DFT results

[RPBE] MoB2O6 [P1], compare: mixture: RPBE equilibrium volume = 14.47 Å3/atom, ΔEf (RPBE) = -2.054 eV per atom